Calculated properties

crystal & symmetry & method & remark & result & expt. \\
\hline
LaRh(BO3)2 & R-3 & r2SCAN & without LO-TO splitting & maximum zone-center phonon frequency (no LO-TO splitting) 1258 cm-1 & - \\
hexagonal HfAg$_2$ & No. 191 & HSE06 & - & formation energy 0.07 eV atom⁻¹ & - \\
trigonal Mn$_4$FeAl$_2$O & No. 164 & SevenNet-l3i5 (machine-learned potential) & doubtful: it relaxed to a cell whose proportions differ from the given one's by over 8% & C44 73.01 GPa; Poisson's ratio (Voigt–Reuss–Hill average) 0.300; longitudinal wave speed c$_L$ in a polycrystal 6.803 km s⁻¹; transverse wave speed c$_T$ in a polycrystalline solid 3.633 km s⁻¹; Θ$_D$ (elastic) 511.2 K & - \\
cubic FrYbCl$_3$ & No. 221 & r²SCAN+rVV10 shifted to the HSE06 gap & - & long-wavelength refractive index 1.74; clamped-ion dielectric permittivity ε(∞) 3.04; index of refraction n for 589 nm light 1.79; constringence 19; direct absorption onset at α = 1 μm⁻¹ 3.36 eV; theoretical absorption onset relative to the band gap 0.46 eV & - \\
rhombohedral Hf$_2$GaO & No. 160 & HISS & - & density of states N(E) averaged over approximately E$_F$ ± 0.2 eV 0.335 states/eV per atom; average v$_F$ 4.759 10⁵ m/s & - \\
rhombohedral ZnIn$_4$P$_4$S & No. 160 & r²SCAN+rVV10 shifted to the HSE06 gap & - & theoretical absorption onset relative to the band gap 0.13 eV; direct absorption onset at α = 10 μm⁻¹ 2.81 eV; linear absorption coefficient (direct transitions, 589 nm) 3.7 per μm; maximum theoretical PV efficiency for a 0.5-micrometer-thick absorber (direct absorption only) 28.1 % & - \\
Mg2NiRuSb2 & Ibam & r2SCAN & - & average volume of magnesium atoms by Bader partitioning 6.3 Å³; average volume of nickel atoms by Bader partitioning 15.6 Å³; average volume of ruthenium atoms by Bader partitioning 21.3 Å³; average volume of antimony atoms by Bader partitioning 31.9 Å³ & - \\
I4/mmm Pt2Si(100) on P4/nmm SnO(001) & - & r²SCAN+rVV10 & - & shortest interatomic distance across the interface 2.56 Å; interface dipole 1.64 eV & - \\
tetragonal KLiS & No. 129 & PET-OMAD-S (machine-learned potential) & - & C44 16.11 GPa; highest zone-center phonon frequency of the computed cell 403.9 cm-1; Poisson's ratio (Voigt–Reuss–Hill average) 0.242; longitudinal wave speed c$_L$ in a polycrystal 5.079 km s⁻¹; transverse wave speed c$_T$ in a polycrystalline solid 2.964 km s⁻¹; Θ$_D$ (elastic) 354.9 K & - \\
I4/m Zr5Te4(110) on P21/c Ba2Bi2O5(100) & - & r²SCAN+rVV10 with HSE06 band edges & this method failed a lab check: a barrier's change between two metals on one substrate & barrier height Φ$_{Bn}$ -0.0554 eV; barrier height Φ$_{Bp}$ 2.78 eV & - \\
orthorhombic borazane & No. 36 & r²SCAN+rVV10 & - & formation energy relative to the convex hull 47 meV per atom; E$_{coh}$ 3.45 eV atom⁻¹; mass density 0.86 g cm⁻³ & NH3BH3 (tetragonal (high-temperature), I4mm): density 0.74 g/cm³ (from X-ray cell) \\
rhombohedral Bi$_2$Sn$_3$Se$_6$ & No. 166 & r²SCAN+rVV10 & - & CBM effective mass 0.22 mₑ & - \\